r²SCAN gives Ba3SiO5 (space group I4/mcm) an elastic compliance sum S11 + S12 at 0 K of 9.65 1/TPa, a s13(0 K) of -4.67 1/TPa and a s33(0 K) of 11.8 1/TPa.
r²SCAN gives Co3In2S2 (space group R-3m) an elastic compliance sum S11 + S12 at 0 K of 5.01 1/TPa, a s13(0 K) of -1.41 1/TPa and a s33(0 K) of 7.47 1/TPa.
r²SCAN+U gives VO (space group Pmmn) a s11(0 K) of 3.84 1/TPa, a s22(0 K) of 2.53 1/TPa, a s33(0 K) of 5.02 1/TPa, a s12(0 K) of -0.21 1/TPa, a s13(0 K) of -2.30 1/TPa and a s23(0 K) of -0.28 1/TPa.
r²SCAN gives MgNiGe (space group Pnma) a s11(0 K) of 7.21 1/TPa, a s22(0 K) of 6.08 1/TPa, a s33(0 K) of 8.11 1/TPa, a s12(0 K) of -0.13 1/TPa, a s13(0 K) of -2.88 1/TPa and a s23(0 K) of -2.83 1/TPa.
r²SCAN+rVV10 predicts that 2H-NbSe2 (space group P63/mmc) has an elastic compliance sum S11 + S12 at 0 K of 5.19 1/TPa, a s13(0 K) of -0.98 1/TPa and a s33(0 K) of 22.4 1/TPa.